First-principles data

| formula | space group | method | bandgap pressure coefficient αP [meV/GPa] | calculated V(dE_g/dV) [eV] | calculated slope of the minimum direct gap vs. ln(V/V0) [eV] | bulk modulus −V(∂P/∂V) [GPa] |
|---|---|---|---|---|---|---|
| NaSb₃F₁₀ | P6₃, hexagonal | r²SCAN | -64.8 | 1.27 | 1.24 | 19.6 |